Calculated properties

Bi2Ca3O6 in P21/c, monoclinic, temperature: 300 / Boltzmann equation in PET-MAD, on a structure that the potential relaxed and DFT didn't / MLIP-BTE ⟨κ_lat⟩ at 300 K 1.43 W/m·K / lattice thermal conductivity along the most conductive direction at 300 K from the Boltzmann transport equation with a machine-learned potential 1.59 W/m·K / phonon thermal conductivity κph in the direction where it is lowest, from the Boltzmann equation with an ML potential at 300 K 1.22 W/m·K / ratio of κL along the most conductive direction to that along the least conductive at 300 K (Boltzmann transport, ML interatomic potential) 1.31 / mean phonon thermal conductivity κph at 300 K for isotopically pure material (Boltzmann transport, machine-learned force field) 1.43 W/m·K / average phonon linewidth-to-frequency ratio at 300 K from the Boltzmann transport equation with a machine-learned interatomic potential 3.57 %
Be2PdS3 in P42/mmc, temperature: 300 / Boltzmann equation in PET-MAD, on a structure that the potential relaxed and DFT didn't / MLIP-BTE ⟨κ_lat⟩ at 300 K 44.56 W/m·K / lattice thermal conductivity along the most conductive direction at 300 K from the Boltzmann transport equation with a machine-learned potential 58.75 W/m·K / phonon thermal conductivity κph in the direction where it is lowest, from the Boltzmann equation with an ML potential at 300 K 16.17 W/m·K / ratio of κL along the most conductive direction to that along the least conductive at 300 K (Boltzmann transport, ML interatomic potential) 3.63 / mean phonon thermal conductivity κph at 300 K for isotopically pure material (Boltzmann transport, machine-learned force field) 48.24 W/m·K / average phonon linewidth-to-frequency ratio at 300 K from the Boltzmann transport equation with a machine-learned interatomic potential 0.39 %
Sc2LiKSi4O12 in C2/m, monoclinic, temperature: 300 / Boltzmann equation in PET-MAD, on a structure that the potential relaxed and DFT didn't / MLIP-BTE ⟨κ_lat⟩ at 300 K 8.26 W/m·K / lattice thermal conductivity along the most conductive direction at 300 K from the Boltzmann transport equation with a machine-learned potential 11.93 W/m·K / mean phonon thermal conductivity κph at 300 K for isotopically pure material (Boltzmann transport, machine-learned force field) 8.32 W/m·K / coherence (tunnelling) conductivity normalised to total κL at 300 K (BTE, MLIP force constants) 6.94 %